{"formula": "L12 Au3Ni", "xc": "GGA-PBEsol", "unit-cell volume [Å³]": 61.61, "number of atoms in the cell": 4}
{"formula": "Nd1 Sn1 Zn3", "sg": "I4mm", "xc": "r²SCAN", "unit-cell volume (Z = 2) [Å³]": 204.8}
{"formula": "Ti3SiGe", "sg": "Cmcm", "xc": "GGA-PBEsol", "cell volume [Å³]": 323.9, "number of formula units Z": 4}
{"formula": "Au", "xc": "GGA-PBEsol", "volume of the unit cell (4 atoms) [Å³]": 67.94}
{"formula": "Li3PuCl7", "sg": "Cm", "xc": "r2SCAN+U", "unit cell volume [Å³]": 566.3, "number of atoms in the cell": 22}
{"formula": "Ga1 Si1 Sr2 Zn2", "sg": "Fmmm", "xc": "r2SCAN+rVV10", "unit cell volume [Å³]": 1170, "number of atoms in the cell": 48}
{"formula": "Mo1 Nb7", "sg": "P4/mmm", "xc": "AM05", "cell volume (8 atoms) [Å³]": 137.8}
{"formula": "Pb1 Se5 Sn4", "sg": "I4/mmm", "xc": "r²SCAN", "conventional cell volume (20 atoms) [Å³]": 553.9}